Calculated properties

MgAgIn [I4mm, #107] was studied in DFT (r2SCAN), where its mean Mg Bader volume equals 6.8 Å³, its mean Ag Bader volume equals 26.0 Å³ and its mean In Bader volume equals 27.8 Å³.
Within r²SCAN+rVV10, K2HfBr2Cl4 [C2/m, #12] is found to have a mean K Bader volume of 22.2 Å³, a mean Hf Bader volume of 11.6 Å³, a mean Br Bader volume of 37.3 Å³ and a mean Cl Bader volume of 32.1 Å³.
Within DFT (r2SCAN), BaNiRhZn [R3m, #160] is found to have a mean Ba Bader volume of 29.4 Å³, a mean Ni Bader volume of 17.4 Å³, a mean Rh Bader volume of 23.7 Å³ and a mean Zn Bader volume of 17.9 Å³.
Sc3Se4 [R-3m] was studied in r²SCAN+rVV10, where its mean Sc Bader volume equals 11.1 Å³ and its mean Se Bader volume equals 32.2 Å³.
La8Mg [I4/mmm, #139] was studied in DFT (r2SCAN), where its mean La Bader volume equals 36.2 Å³ and its mean Mg Bader volume equals 30.3 Å³.
Ni2Rh [P21/m] was studied in DFT (r2SCAN), where its mean Ni Bader volume equals 10.7 Å³ and its mean Rh Bader volume equals 14.2 Å³.
Y3In3HfSe8 [R-3m, #166] was studied in r²SCAN+rVV10, where its mean Y Bader volume equals 15.1 Å³, its mean In Bader volume equals 28.8 Å³, its mean Hf Bader volume equals 13.6 Å³ and its mean Se Bader volume equals 34.7 Å³.
CaScAg6 [C2/m, #12] was studied in DFT (r2SCAN), where its mean Ca Bader volume equals 12.8 Å³, its mean Sc Bader volume equals 11.5 Å³ and its mean Ag Bader volume equals 21.5 Å³.
MgIrPdIn [F-43m, #216] was studied in DFT (r2SCAN), where its mean Mg Bader volume equals 5.2 Å³, its mean Ir Bader volume equals 24.5 Å³, its mean Pd Bader volume equals 19.6 Å³ and its mean In Bader volume equals 15.2 Å³.
Within r²SCAN+U, FeIn2PuO8 [Cmmm] is found to have a mean Fe Bader volume of 8.2 Å³, a mean In Bader volume of 11.6 Å³, a mean Pu Bader volume of 13.1 Å³ and a mean O Bader volume of 13.4 Å³.
Within r²SCAN+rVV10, TaNi2Te2Se [P2_1/m, #11] is found to have a mean Ni Bader volume of 12.5 Å³, a mean Ta Bader volume of 14.0 Å³, a mean Te Bader volume of 32.1 Å³ and a mean Se Bader volume of 29.8 Å³.
Rb2KAuO2 [Pnnm] was studied in r²SCAN+rVV10, where its mean Rb Bader volume equals 26.3 Å³, its mean K Bader volume equals 20.8 Å³, its mean Au Bader volume equals 32.8 Å³ and its mean O Bader volume equals 16.6 Å³.